Simulation summary

Q: What does PBE0 give for a missing Zr atom paired with a substitutional Nb impurity at the Zr site (v_Zr–Nb_Zr) in monoclinic ZrO2 (P21/c) (remark: the host may rearrange around Nb_Zr–v_Zr(0))?
A: The (0/-3) defect level above the top of the valence band is 2.20 eV.

Task: estimate the DFT (r2SCAN) result for ZrPt9Ga2 (P4/mmm).
Answer: compression modulus 237 GPa

Q: What does DFT (r2SCAN) give for La4Cu3Zn (Pmm2)?
A: The lanthanum 5d occupation number per atom is 2.4, the E_F-referenced center of mass of the occupied La 5d partial DOS is -1.45 eV, the lanthanum 4f occupation number per atom is 0.1, the E_F-referenced center of mass of the occupied La 4f partial DOS is -1.32 eV, the copper 3d occupation number per atom is 9.7 and the E_F-referenced center of mass of the occupied Cu 3d partial DOS is -3.18 eV.

Task: estimate the r2SCAN+rVV10 result for WMoSe4 (P-3m1) (at T = 600 K).
Answer: Λ_median of heat-carrying phonons 64 nm, v_median of heat-carrying phonons 2.7 km s⁻¹ and median τ of heat-carrying phonons 21 ps

Task: estimate the r2SCAN + SOC result for holes in Ca2PN3 (Cmce).
Answer: maximum S²σ/τ at 300 K 13 ×10¹⁰ W/(m K² s), maximum S²σ/τ at 600 K 27 ×10¹⁰ W/(m K² s) and maximum S²σ/τ at 900 K 39 ×10¹⁰ W/(m K² s)

Task: estimate the HSE06 with r2SCAN's spin-orbit shift result for a BiClTe/In2Se3-tet heterobilayer.
Answer: computed E_g(In2Se3-tet) 1.50 eV

Task: estimate the r2SCAN+U+rVV10 result for Fr3Mn2Br8 (R-3m).
Answer: Mn spin moment magnitude (with SOC) 4.24 μB and net spin moment with SOC 9.01 μB per formula unit

Task: estimate the r2SCAN + SOC result for Ti2MnPtC (P4/mmm).
Answer: MAE per unit volume -10.8 MJ/m³ and MAE -4.5 meV per magnetic atom

Q: What does DFT (r2SCAN) give for ZnMoN2(10-11) (P63mc) (terminated by N over Mo)?
A: The work function is 4.02 eV.

Task: estimate the DFT (r2SCAN) result for Sc4NiRu2Sn (R-3m).
Answer: electric field gradient V_zz at Ni 1.53 ×10²¹ V/m², (V_xx − V_yy)/V_zz at the Ni site 0.00, modulus of the nickel nuclear quadrupole coupling e²Qq/h 5.99 MHz, frequency of the uppermost Ni NQR line 3.00 MHz, electric field gradient V_zz at Ru -0.65 ×10²¹ V/m² and (V_xx − V_yy)/V_zz at the Ru site 0.00

Q: What does r2SCAN with HSE06 band edges give for a Si self-interstitial (Si_i) in Ca2SiS4 (Pnma)?
A: The (+4/+2) defect level above the top of the valence band is 0.78 eV, the (+4/+2) defect level below the bottom of the conduction band is 3.47 eV, the (+2/+1) defect level above the top of the valence band is 1.98 eV, the (+2/+1) defect level below the bottom of the conduction band is 2.27 eV, the (+1/0) defect level above the top of the valence band is 1.98 eV and the (+1/0) defect level below the bottom of the conduction band is 2.27 eV.

Q: What does r2SCAN+rVV10 give for C4H7CuNO5 (P21/c)?
A: The stiffness matrix element C11 is 38.0 GPa, the stiffness matrix element C12 is 15.4 GPa, the stiffness matrix element C13 is 23.7 GPa, the stiffness matrix element C22 is 47.7 GPa, the stiffness matrix element C23 is 6.8 GPa and the stiffness matrix element C33 is 40.4 GPa.

Q: What does DFT (r2SCAN) give for TiIrO4 (Cmmm)?
A: The stiffness matrix element C11 is 573 GPa, the stiffness matrix element C12 is 40.6 GPa, the stiffness matrix element C13 is 159 GPa, the stiffness matrix element C22 is 476 GPa, the stiffness matrix element C23 is 209 GPa and the stiffness matrix element C33 is 537 GPa.

Q: What does GLLB-SC give for CBr3F (Pnma) (remark: doubtful)?
A: The electron band mass is 1.62 m0.

Q: What does r2SCAN+U+rVV10 give for CsMn2SnBr8 (P-3)?
A: The tin 5p occupation number per atom is 1.7, the bromine 4p occupation number per atom is 5.5 and the centroid of the occupied Br 4p PDOS (E_VBM = 0) is -2.47 eV.

Task: estimate the DFT (r2SCAN) result for WRu3 (P-6m2).
Answer: shear modulus μ 144 GPa, tensile modulus 377 GPa, lateral contraction ratio ν 0.31, ρ_calc 14.3 g cm⁻³, bulk modulus B 327 GPa and universal anisotropic index 0.15

Q: What does DFT (r2SCAN) give for Cd3HgSeTe3 (R3m)?
A: The mean atomic volume is 33.7 Å^3/atom.

Q: What does hybrid DFT (HSE06) give for C11H9BrN4S (Pc)?
A: The computed minimum vertical gap between the valence and conduction bands is 3.37 eV and the computed band gap including spin-orbit coupling is 3.34 eV.

Q: What does r2SCAN+rVV10 give for LiCrP2S7 (C2)?
A: The highest spin moment in any atom-centred sphere is 2.70 μB.

Task: estimate the r2SCAN+rVV10 result for Cr2SnTe5 (Cmcm).
Answer: enthalpy of formation -0.28 eV/atom

Q: What does r2SCAN + SOC give for K2LiVAs2 (Ibam)?
A: The orbital moment μ_L of V for spins parallel to the c axis is -0.044 μB and the local orbital moment on V for spin quantisation along the a axis is -0.027 μB.

Task: estimate the SevenNet-0 (machine-learned potential) result for MnRu2Sb (Fm-3m).
Answer: enthalpy of formation -0.15 eV/atom

Q: What does DFT (r2SCAN) give for BaBiZnF7 (P21/c)?
A: The electron effective mass in a direction tilted 3 degrees from the a axis is 1.3 m0, the effective mass of electrons along the crystallographic b axis is 2.7 m0 and the electron effective mass at 3° from c* is 7.0 m0.

Task: estimate the r2SCAN+rVV10 result for Tl4YAc3S8 (R-3m).
Answer: enthalpy of formation -1.71 eV/atom